First-principles data

PBEsol predicts that ScBiS2 (C2/c) (-1.6% uniaxial strain along [010]) (remark: doubtful) has an energy relative to the unstrained cell of 1.256 meV/atom.

PBEsol gives In2GaN3 (P-3m1) (-1.5% uniaxial strain along [0001]) an energy relative to the unstrained cell of 2.929 meV/atom and a uniaxial stress, positive in tension of -5.229 GPa.

PET-OMat-S (machine-learned potential) gives Hf4TiNbN6 (P3m1) (+1.8% shear strain between [0001] and [1-100]) an energy relative to the unstrained cell of 1.992 meV/atom and a shear stress of 3.165 GPa.

LAK predicts that BaSrAgBi (F-43m) (+2% biaxial strain in the (111) plane) has an energy relative to the unstrained cell of 4.243 meV/atom and a mean in-plane stress, positive in tension of 0.951 GPa.

r²SCAN+D3(BJ) gives CsRb2MgBr5 (Immm) (+1.5% biaxial strain in the (100) plane, other dimensions held) an energy relative to the unstrained cell of 2.228 meV/atom and a mean in-plane stress, positive in tension of 0.623 GPa.

r²SCAN+rVV10+SOC gives K2CaCdSb2 (P-4m2) (+1.2% uniaxial strain along [100]) an energy relative to the unstrained cell of 0.679 meV/atom and a uniaxial stress, positive in tension of 0.529 GPa.

rev-vdW-DF2 gives WMoSSe2Te (P3m1) (-1% biaxial strain in the (0001) plane) an energy relative to the unstrained cell of 3.040 meV/atom and a mean in-plane stress, positive in tension of -2.244 GPa.

SevenNet-0 (machine-learned potential) gives BaCu2O3 (Cmmm) (+0.5% biaxial strain in the (001) plane) an energy relative to the unstrained cell of 0.725 meV/atom and a mean in-plane stress, positive in tension of 1.490 GPa.

MEAM (force field) gives B2 CuZr (+4.5% uniaxial strain along [111]) an energy relative to the unstrained cell of 15.94 meV/atom and a uniaxial stress, positive in tension of 6.211 GPa.

PBEsol predicts that Ba2Ga2TaNbO10 (P-1) (+2.4% biaxial strain in the (001) plane, other dimensions held) has an energy relative to the unstrained cell of 14.11 meV/atom and a mean in-plane stress, positive in tension of 6.297 GPa.

PET-OMAD-S (machine-learned potential) gives carborundum (SiC) (P3m1) (-2% uniaxial strain along [1-100]) an energy relative to the unstrained cell of 5.699 meV/atom and a uniaxial stress, positive in tension of -8.848 GPa.

PBEsol gives Cu2NbVO6 (R3) (-3% uniaxial strain along [0001]) an energy relative to the unstrained cell of 4.622 meV/atom and a uniaxial stress, positive in tension of -4.222 GPa.

PBEsol gives ZnHgSSe (P3m1) (-4.5% biaxial strain in the (10-10) plane) an energy relative to the unstrained cell of 29.77 meV/atom and a mean in-plane stress, positive in tension of -4.249 GPa.

PET-MAD-S 1.6 (machine-learned potential) gives Ta2Co (I4/mcm) (+2% biaxial strain in the (110) plane, other dimensions held) an energy relative to the unstrained cell of 16.12 meV/atom and a mean in-plane stress, positive in tension of 8.033 GPa.

optB88-vdW gives Pb2SeTe (Pmm2) (+2.4% uniaxial strain along [010]) an energy relative to the unstrained cell of 6.001 meV/atom and a uniaxial stress, positive in tension of 2.346 GPa.

MACE-MPA-0 (machine-learned potential) predicts that ScAgSSe (Cm) (-2% biaxial strain in the (010) plane) has an energy relative to the unstrained cell of 5.213 meV/atom and a mean in-plane stress, positive in tension of -2.022 GPa.

r2SCAN predicts that BaMg2O3 (Immm) (-0.75% biaxial strain in the (010) plane) has an energy relative to the unstrained cell of 1.127 meV/atom and a mean in-plane stress, positive in tension of -1.619 GPa.

AIREBO (force field) predicts that diamond (carbon) (+1.12% shear strain between [001] and [110]) has an energy relative to the unstrained cell of 1.662 meV/atom and a shear stress of 8.447 GPa.

r2SCAN gives Sn3S (Pmm2) (+1% biaxial strain in the (001) plane) an energy relative to the unstrained cell of 1.801 meV/atom and a mean in-plane stress, positive in tension of 1.077 GPa.

rigid-ion Morse (force field) predicts that tausonite (strontium titanium trioxide) (+2.4% biaxial strain in the (111) plane) has an energy relative to the unstrained cell of 15.49 meV/atom and a mean in-plane stress, positive in tension of 8.213 GPa.

r²SCAN+D3(BJ) gives rhombohedral dibismuth triselenide (-3% uniaxial strain along [0001]) an energy relative to the unstrained cell of 2.611 meV/atom and a uniaxial stress, positive in tension of -0.987 GPa.

SOGGA predicts that delafossite AgInO2 (R-3m) (+1% uniaxial strain along [11-20]) has an energy relative to the unstrained cell of 0.497 meV/atom and a uniaxial stress, positive in tension of 1.253 GPa.

r2SCAN gives Zr2PdMn3Al2 (P3m1) (-1.6% biaxial strain in the (10-10) plane) (remark: doubtful) an energy relative to the unstrained cell of 5.708 meV/atom and a mean in-plane stress, positive in tension of -3.306 GPa.

LAK predicts that SnHfO3 (R3m) (-4.5% biaxial strain in the (0001) plane) has an energy relative to the unstrained cell of 61.48 meV/atom and a mean in-plane stress, positive in tension of -15.17 GPa.